Calculated properties

Calculations on tetragonal Sc3ZrO (scandium zirconium oxide) (P4/mmm) with r²SCAN yield a first-step mass gain due to Mg uptake of 9.5 %.